DFT results

* Cd2PbS3 [P63mc]: DFT-PBEsol direction-averaged optical dielectric constant 6.709, n_avg (long-wavelength limit, mean over directions) 2.590
* Ba2Au3Zn4Ga [P-4m2]: DFT-r2SCAN heat of formation -0.49 eV atom⁻¹
* K3Nb2Se11 [P21/c]: r2SCAN+rVV10 formation energy relative to the convex hull 0.0 meV/atom, cohesive energy E_c 3.76 eV atom⁻¹, mass per unit volume 4.32 g/cc
* Mg2Ag2Ga [C2/m]: DFT-r2SCAN NN Ag–Ga separation 2.65 Å, NN Mg–Ag separation 2.85 Å, NN Mg–Ga separation 2.87 Å
* Ruddlesden-Popper Sr2IrO4: DFT-r2SCAN Sr phonon band center 133 1/cm, Ir phonon band center 182 1/cm, O phonon band center 374 1/cm
* TaTiNb4Si4 [P4/m], +1% biaxial strain parallel to (001): DFT-r2SCAN (001) out-of-plane strain -0.791 %
* KPuSn2F8 [P-1]: r2SCAN shifted to the HSE06 gap static refractive index n(0) 1.59, clamped-ion dielectric permittivity ε(∞) 2.54, 589 nm refractive index 1.61, birefringence Δn at long wavelengths 0.047, Δn(589 nm) 0.053, V-number 47
* Cu2ZnSi0.125Sn0.875S4 [Pmn21], random alloy: DFT-r2SCAN average volume per atom 19.6 A^3/atom
* cubic GaN, gallium interstitial, in the growth environment that most promotes this defect: r2SCAN with HSE06 band edges (remark: further charges may be stable) formation energy with the Fermi level at midgap 5.45 eV
* Nb2Rh2GaSb [I-42d]: r2SCAN + spin-orbit coupling (remark: The undoped crystal's own electrons and holes change the coefficient by 10 μV/K or more up to 10¹⁸ per cm³ at 600 K and up to 10¹⁹ at 900 K, and the second set's often at heavier doping and lower temperature too. Those values, of which some even have their sign reversed, hang on the gap, and on giving electrons and holes the same relaxation time. HSE06 gives these bands a gap of 0.91 eV) undoped a-axis Seebeck coefficient at 300 K -218 μV K⁻¹, undoped a-axis Seebeck coefficient at 600 K -126 μV K⁻¹, undoped a-axis Seebeck coefficient at 900 K -136 μV K⁻¹, undoped c-axis Seebeck coefficient at 300 K -494 μV K⁻¹, undoped c-axis Seebeck coefficient at 600 K -327 μV K⁻¹, undoped c-axis Seebeck coefficient at 900 K -235 μV K⁻¹
* Zr2RuPdSb2 [I-42d], temperature: 300 K: DFT-r2SCAN lattice contribution to the thermal conductivity 13 W m⁻¹ K⁻¹, k_L (no isotope scattering) 14 W m⁻¹ K⁻¹, lattice thermal conductivity including grain-boundary scattering (100 nm grains) 7.8 W m⁻¹ K⁻¹, lattice heat diffusivity 7.0 mm²/s, C_V per unit volume 1.86 MJ/(m³ K), heat-capacity-weighted anharmonic linewidth (% of frequency) 0.36
* LaFe2In [Pmma]: DFT-r2SCAN La 5d projected DOS at the Fermi level (states/eV per La atom) 0.71, La 4f projected DOS at the Fermi level (states/eV per La atom) 0.091, Fe 3d projected DOS at the Fermi level (states/eV per Fe atom) 0.77, In 5s projected DOS at the Fermi level (states/eV per In atom) 0.048, In 5p projected DOS at the Fermi level (states/eV per In atom) 0.40
* TaW4S9Te [R3m], neutral fluorine interstitial, 45-atom cell, μ_i = μ_i(pure element): DFT-HSE06 (remark: doubtful: it includes the strain energy of another functional's geometry) defect formation energy 0.17 eV
* anatase TiO2 [I41/amd], silicon interstitial: DD-RSH-CAM (4+/3+) transition level above the valence band 4.10 eV
* Li2SrAsP [I4mm]: DFT-HSE06 computed band-gap energy 0.43 eV
* AgNO3 [Pbca]: DFT-r2SCAN formation energy relative to the convex hull 0.0 meV/atom, cohesive energy E_c 3.54 eV atom⁻¹, mass per unit volume 4.44 g/cc; vs experimental value: density 4.352 g/cm³ (292 K)